First-principles data

## Ge1 S1 Se1 (P3m1, no. 156)
PBE+D3(BJ) results
cell volume: 62.05 Å³
number of atoms in the cell: 3
volume per atom: 20.68 Å³